We ran DFT-r2SCAN on Co2TaSi2 (I4/mmm) and found that its resistivity from phonons at 300 K (in the basal plane) is 19.16 μΩ cm, its resistivity from phonons at 300 K (along c) is 7.716 μΩ cm, its electron-phonon coupling constant λ is 0.228 and its electrons' mean free path at 300 K is 9.551 nm.
When Ti6CN5 (P-3m1) is calculated with DFT-r2SCAN, the resistivity from phonons at 300 K (in the basal plane) is 19.05 μΩ cm, the resistivity from phonons at 300 K (along c) is 23.91 μΩ cm, the electron-phonon coupling constant λ is 0.661 and the electrons' mean free path at 300 K is 4.264 nm.